## NaCoH4 [Imma]
r2SCAN results
remark: the crystal is unstable
mean energy to give off all its H2: 0.11 eV per molecule

## Li2MgH4 [Cmmm]
r2SCAN results
mean energy to give off all its H2: 1.28 eV per molecule
mass that it can give off as H2: 9.55 %